Calculated properties

Calculations on Cl6 Na3 V1 (space group C2) with HSE yield a cell volume V of 514.6 Å³, a number of formula units Z of 2 and a volume per atom of 25.73 Å³.

With GGA-PBE, we obtain for B2 AlCo a cell volume V of 23.19 Å³, a number of atoms in the cell of 2 and a volume per atom of 11.60 Å³.

Calculations on PdHCl6 (space group C2/m) with rev-vdW-DF2 yield a cell volume V of 341.8 Å³ and a number of atoms in the cell of 16.

With r²SCAN, we obtain for Am3CmV4O16 (space group C222) a cell volume V (48 atoms) of 685.0 Å³.

With MACE-MPA-0 (machine-learned potential), we obtain for P1 Sn1 Sr1 (space group P4/nmm) a cell volume V (6 atoms) of 173.2 Å³.

With r²SCAN, we obtain for Ni1 Tb1 Zn1 (space group P-62m) a cell volume V (9 atoms) of 158.0 Å³.

With HSE06+D3, we obtain for monoclinic C7H4BrNS (space group No. 4) a cell volume V of 368.4 Å³ and a number of formula units Z of 2.

With GGA-PBE, we obtain for Al1 N2 Sc1 (space group P3m1) a cell volume V of 50.24 Å³ and a number of formula units Z of 1.

Calculations on Bi1 O1 Se1 (space group I4/mmm) with r²SCAN yield a cell volume V of 247.9 Å³ and a number of formula units Z of 4.

With MACE-MPA-0+D3(BJ) (machine-learned potential), we obtain for 2H-ZnSe a cell volume V of 91.68 Å³ and a number of atoms in the cell of 4.

With r2SCAN+U, we obtain for Cu1 Fe1 O2 (space group I-4m2) a cell volume V (8 atoms) of 113.3 Å³.

Calculations on Mg4MnPd5 (space group P4/mmm) with r²SCAN (remark: not the ground state) yield a cell volume V of 155.5 Å³ and a number of atoms in the cell of 10.